Computed values

- NaV$_2$F$_6$ (Pc): r2SCAN+U (remark: the magnetic order is undecided) net magnetic moment 0.56 μB per atom
- CaHgF$_4$ (P4/mmm): r²SCAN density 6.32 g/cm³, energy above competing phases 1 meV/atom, cohesive energy 3.94 eV/atom
- RuPtAgGa (F-43m): PBEsol elastic Debye temperature 258.2 K
- LaLuCl$_6$ (P312): r2SCAN0 formation energy -2.69 eV per atom